Simulation summary

At the HSE06+SOC level, Al2GeS in I-42d shows a Seebeck coefficient at zero doping and 900 K with 1/τ(E) ∝ DOS(E) of -957 μV K⁻¹.